Calculated properties

Al-doped GeO<sub>2</sub> (10^16 cm⁻³) grown at 950 °C with an anion share of 1
functional: HSE with 33% exact exchange
E<sub>A</sub> − E<sub>V</sub>: 0.692 eV

KBaPt<sub>2</sub>(001) in Pmmn
functional: DFT-PBE
vacuum work function: 1.62 eV